* NiRh2O6 (P-31m): r2SCAN+U unit-cell volume 93.06 Å³, number of formula units Z 1
* NaCrSe2 (P-3m1): DFT-LDA unit-cell volume 78.56 Å³, number of atoms in the cell 4
* SrZnOTe (P63mc): MS0 unit-cell volume 188.4 Å³, number of formula units Z 2
* lithium tungsten oxide-IV: HSE06 hybrid DFT unit-cell volume 290.0 Å³, number of atoms in the cell 28
* TiH2Br2 (Cmmm): DFT-LDA unit-cell volume (Z = 2) 207.8 Å³
* forsterite (dimagnesium silicate) (Pnma): HSE06 hybrid DFT unit-cell volume (Z = 4) 289.8 Å³
* RuInO4 (P21/c): MACE-MPA-0 (machine-learned potential) unit-cell volume (Z = 2) 145.6 Å³
* rhombohedral barium titanium oxide (R3m): vdW-DF-cx unit-cell volume (hexagonal axes, Z = 3) 193.2 Å³
* MgBeSe2 (P-4m2): r2SCAN+rVV10 unit-cell volume 85.12 Å³, number of atoms in the cell 4
* LiMgFeO3 (Imm2): r2SCAN+U unit-cell volume 108.5 Å³, number of atoms in the cell 12
* C40 vanadium disilicide (P6422): SCAN unit-cell volume (9 atoms) 112.3 Å³, volume per atom 12.48 Å³
* Ru3Ge (P63/mmc): HSE06 hybrid DFT unit-cell volume 108.0 Å³, number of atoms in the cell 8, volume per atom 13.50 Å³